[r2SCAN] monoclinic CuF6Pd2 (P21/c): formation energy = -1.54 eV per atom
[r2SCAN] orthorhombic BeSe2Zn (Pna21): refractive indices for light polarised (along a) = 2.419, refractive indices for light polarised (along b) = 2.443, refractive indices for light polarised (along c) = 2.460
[GAM] monoclinic B3V (C2/m), substitutional aluminum impurity at the boron site (Al_{B}) (4-fold site), sublattice concentration 1/18: density of states within about 0.4 eV of the Fermi level = 0.221 states/eV per atom
[r2SCAN+U] NiV(BO3)2 (P-1): vibrational free energy (50 K) = 102 meV/atom, vibrational free energy (100 K) = 101 meV/atom, vibrational free energy (200 K) = 97 meV/atom, vibrational free energy (298 K) = 86 meV/atom, vibrational free energy (600 K) = 26 meV/atom, vibrational free energy (1000 K) = -104 meV/atom